First-principles data

crystal, space group, theory, conventional cell volume (Z = 4) [Å³]
cadmium oxide (CdO), Fm3̄m, r2SCAN+D3(BJ), 104.2